BaAl2S2Se2 [Cccm], neutral Se vacancy, 42-atom cell, from the pure elements by HSE06 -> formation energy 3.58 eV
Ca₂IrSi [No. 160], neutral V_Si center, vs. pure elements, 28 atoms/cell by SevenNet-0 (machine-learned potential) -> formation energy 2.83 eV